Calculated properties

Ba6N3Br2Cl [C2/m] by r²SCAN+rVV10 -> mean electron mass 0.57 electron masses
rubidium hafnium fluoride (Rb2HfF6) [P-3m1] by DFT (r2SCAN) -> bulk modulus 28 GPa
magnesium titanium tantalum nitride (Mg2TiTaN4) [P2/m] by DFT (r2SCAN) -> elastic constant (C11) 505 GPa, elastic constant (C12) 108 GPa, elastic constant (C13) 87.0 GPa, elastic constant (C22) 504 GPa, elastic constant (C23) 90.2 GPa, elastic constant (C33) 443 GPa
NASICON-type AgSn2P3O12 by DFT (r2SCAN) -> volume 13.6 Å³ per atom